MnBiF8 (space group C2, No. 5) by r2SCAN+U+rVV10 -> magnetization M 0.0 Bohr magnetons per atom
half-Heusler RuTiSb by r²SCAN -> magnetization M 0.3 Bohr magnetons per atom
Fe2Sr6O9 (space group Cmmm, No. 65) by r2SCAN+U -> magnetization M 0.0 Bohr magnetons per atom
Cs2K3Zn5As5 (space group P-6m2) by r2SCAN+rVV10 -> magnetization M 0.0 Bohr magnetons per atom
OsCs2O5 (space group P6_3/mmc, No. 194) by r²SCAN -> magnetization M 0.0 Bohr magnetons per atom
Ta2B (space group I4/mcm, No. 140) by r²SCAN -> magnetization M 0.0 Bohr magnetons per atom
U2Ni6O11 (space group I4/mmm, No. 139) by r2SCAN+U -> magnetization M 0.0 Bohr magnetons per atom
ZrMgLa2O6 (space group P2_1/m, No. 11) by r²SCAN -> magnetization M 0.0 Bohr magnetons per atom
Ca4CsP3 (space group P4/mmm, No. 123) by HSEsol -> magnetization M 0.0 Bohr magnetons per atom
ZrSb2 (space group P4/nmm, No. 129) by r2SCAN+rVV10 -> magnetization M 0.0 Bohr magnetons per atom
Li3MgN (space group P-3m1) by r²SCAN -> magnetization M 0.0 Bohr magnetons per atom
CuLiP2O6 (space group C2/c, No. 15) by HSE06 -> magnetization M 0.0 Bohr magnetons per atom
SrOsHgH6 (space group F-43m) by r2SCAN+rVV10 -> magnetization M 0.0 Bohr magnetons per atom
BiAgLi4S4 (space group R-3m, No. 166) by r2SCAN+rVV10 -> magnetization M 0.0 Bohr magnetons per atom
AgScF6 (space group P-1) by r2SCAN+rVV10 -> magnetization M 0.0 Bohr magnetons per atom
RbLu2ScO5 (space group R3m) by r2SCAN+rVV10 -> magnetization M 0.0 Bohr magnetons per atom
half-Heusler CdLiAs (space group F-43m, No. 216) by r2SCAN+rVV10 -> magnetization M 0.0 Bohr magnetons per atom
Os2AlSi (space group Fm-3m) by PBE -> magnetization M 0.0 Bohr magnetons per atom
TlBaAsP6 (space group P2_1/m, No. 11) by r²SCAN -> magnetization M 0.0 Bohr magnetons per atom
BiAgSbTe4 (space group R3m, No. 160) by r2SCAN+D4 -> magnetization M 0.0 Bohr magnetons per atom
PtSbTe (space group P2_13, No. 198) by r²SCAN -> magnetization M 0.0 Bohr magnetons per atom
MgBe2TeO6 (space group Pc) by r²SCAN -> magnetization M 0.0 Bohr magnetons per atom
NiSiAs (space group Pbca, No. 61) by r²SCAN -> magnetization M 0.0 Bohr magnetons per atom
half-Heusler NiMnSb by r²SCAN -> magnetization M 1.4 Bohr magnetons per atom [expt.: saturation moment per atom = 1.3 μB (half-Heusler, approximate value)]